DFT results

Within r²SCAN+rVV10, monolayer MoS2 covered by cubic SrF2(111) (remark: this method missed its lab check) is found to have an electronic permittivity of the film along the normal of 2.18.